Q: What does DFT-r2SCAN give for Ba1 Ca1 Pd2 (Amm2, #38)?
A: The calculated band gap Eg is 0.00 eV.

Q: What does vdW-DF2 give for Ge1 Ru2 Si1 Sr1 (I4mm, #107)?
A: The atomic volume is 20.6 Å3/atom.

Q: What does DFT-HSE06 give for a random solid solution of Ni(Ta₀.₂₅Sb₀.₇₅)₂O₆ (P4₂/mnm, #136)?
A: The calculated band gap Eg is 3.60 eV.

Task: estimate the DFT-r2SCAN result for Ni1 Sb1 Y1 (P6₃mc, #186).
Answer: calculated smallest valence-to-conduction band separation at the same k-point 0.79 eV